DFT results

CuGaAl4 [C2/m] by r²SCAN => electrons per atom (filled shells, Al 3p) 2.1, band centre from the Fermi level (filled shells, Al 3p) -4.66 eV
CrS$_{2}$Se$_{4}$V$_{2}$ [P3m1, #156] by r2SCAN+rVV10 => electrons per atom (filled shells, S 3p) 4.4, band centre from the Fermi level (filled shells, S 3p) -3.26 eV
Al$_{3}$FeRh$_{2}$Ti$_{3}$ [P-62m, #189] by r²SCAN => electrons per atom (filled shells, Ti 3d) 2.9, band centre from the Fermi level (filled shells, Ti 3d) -2.31 eV, electrons per atom (filled shells, Fe 3d) 6.9, band centre from the Fermi level (filled shells, Fe 3d) -2.37 eV, electrons per atom (filled shells, Rh 4d) 8.4, band centre from the Fermi level (filled shells, Rh 4d) -3.19 eV
CsNaS$_{4}$W [P2$_{1}$/m, #11] by r2SCAN+rVV10 => electrons per atom (filled shells, Cs 5p) 6.0, band centre from the valence band top (filled shells, Cs 5p) -7.37 eV, electrons per atom (filled shells, W 5d) 4.6, electrons per atom (filled shells, S 3p) 4.6, band centre from the valence band top (filled shells, S 3p) -1.83 eV